First-principles data

## CoAg2Al3 (P3m1)
EAM (force field) results
remark: doubtful: it relaxed to a cell whose proportions differ from the given one's by over 8%
unit-cell volume: 95.08 Å³
number of formula units Z: 1

## Ti3C2Si (P63/mmc)
LDA results
unit-cell volume (12 atoms): 138.6 Å³
volume per atom: 11.55 Å³

## Ge2 Ni2 Sr1 (#139)
PBEsol results
conventional cell volume (Z = 2): 173.6 Å³

## As2 Gd1 Ni4 (#136)
r2SCAN results
unit cell volume: 196.3 Å³
number of formula units Z: 2

## SbF₃ (antimony(III) fluoride) (#40)
HSE06+D3 results
unit cell volume: 263.9 Å³
number of formula units Z: 4
volume per atom: 16.49 Å³

## Br5 Ca1 Ti1 (#15)
N12 results
volume of the conventional unit cell (28 atoms): 880.8 Å³

## ScTaB4 (Immm)
r2SCAN results
volume of the conventional unit cell (Z = 2): 112.3 Å³

## C5 Ta2 Zr3 (#166)
r2SCAN results
unit cell volume (hexagonal axes): 365.7 Å³
number of formula units Z: 3

## Mg4 O5 Zn1 (#12)
MACE-MPA-0+D3(BJ) (machine-learned potential) results
unit-cell volume: 188.8 Å³
number of formula units Z: 2
volume per atom: 9.441 Å³

## cubic strontium hafnium oxide (#221)
CHGNet 0.3.0 (machine-learned potential) results
cell volume V (Z = 1): 71.18 Å³

## Ba1 Ca1 Ga1 Ge1 (#38)
r2SCAN results
unit cell volume: 246.5 Å³
number of formula units Z: 2
volume per atom: 30.81 Å³

## Al1 Ce1 Ni1 (#189)
r2SCAN results
cell volume V (Z = 3): 164.4 Å³

## Li5 Sb1 Te1 (#109)
r2SCAN+rVV10 results
unit cell volume: 553.6 Å³
number of atoms in the cell: 28

## N3 Nb2 Ti1 (#187)
PET-OMAD-S (machine-learned potential) results
conventional cell volume: 61.72 Å³
number of atoms in the cell: 6
volume per atom: 10.29 Å³

## Fe₂(S₂)(SO₄)₂·22H₂O (#2)
r2SCAN+rVV10 results
cell volume (Z = 1): 724.0 Å³

## Li4Ta3NbO12 (R3)
PBE results
conventional cell volume (hexagonal axes): 650.6 Å³
number of atoms in the cell: 60